1. N2S3O5 in Cm: rev-vdW-DF2 unit cell volume 336.8 Å³, number of atoms in the cell 20, volume per atom 16.84 Å³
2. monoclinic In<sub>2</sub>Hf<sub>2</sub>O<sub>7</sub> in C2/m, No. 12: vdW-DF3-opt1 unit cell volume (22 atoms) 327.6 Å³, volume per atom 14.89 Å³
3. tetragonal Cs<sub>2</sub>O<sub>8</sub>IBr in I-4m2, No. 119: r2SCAN conventional cell volume 507.4 Å³, number of atoms in the cell 24
4. tetragonal LuIn<sub>2</sub>Ga in P4/mmm, No. 123: PET-MAD-S 1.6 (machine-learned potential) cell volume V 86.91 Å³, number of formula units Z 1
5. monoclinic LiAgCr<sub>2</sub>S<sub>4</sub> in Cm, No. 8: r2SCAN volume of the unit cell 547.5 Å³, number of formula units Z 4, volume per atom 17.11 Å³
6. tetragonal Ti<sub>3</sub>Pd<sub>2</sub>Pt in P4/mmm, No. 123: r2SCAN volume of the unit cell (6 atoms) 92.46 Å³
7. orthorhombic Pd<sub>2</sub>SnGe in Pmn2<sub>1</sub>, No. 31: LDA unit cell volume 136.0 Å³, number of formula units Z 2
8. monoclinic Cd<sub>3</sub>HgS<sub>4</sub> in Pm, No. 6: PET-OMAD-S+D3(BJ) (machine-learned potential) volume of the unit cell (8 atoms) 193.3 Å³
9. orthorhombic Cu<sub>5</sub>PdS<sub>4</sub> in Pmmn, No. 59: r2SCAN unit cell volume (Z = 2) 316.8 Å³
10. orthorhombic Nb<sub>3</sub>Be<sub>3</sub>B in Cmcm, No. 63: r2SCAN volume of the unit cell 334.3 Å³, number of atoms in the cell 28
11. Mg2CuIn8 in P4/mmm: r2SCAN conventional cell volume 257.3 Å³, number of atoms in the cell 11
12. monoclinic La<sub>4</sub>B<sub>2</sub>O<sub>5</sub> in C2/m, No. 12: SevenNet-l3i5 (machine-learned potential) cell volume 319.6 Å³, number of atoms in the cell 22
13. WC-type VN in P-6m2: PBEsol cell volume V 16.67 Å³, number of atoms in the cell 2
14. cubic K<sub>2</sub>LiGaF<sub>6</sub> in Fm-3m, No. 225: r2SCAN unit cell volume 496.4 Å³, number of atoms in the cell 40, volume per atom 12.41 Å³
15. rhombohedral CsInH<sub>4</sub> in R3m, No. 160: r2SCAN conventional cell volume (hexagonal axes) 408.6 Å³, number of formula units Z 3
16. zinc-blende SnGe: r2SCAN volume of the unit cell (8 atoms) 230.3 Å³, volume per atom 28.79 Å³